Computed values

Ga4NAs2Sb (space group I-42m), at 0.5 GPa
functional: HSE06 hybrid DFT
lowest optical phonon at the zone centre (negative if imaginary): 83.88 cm⁻¹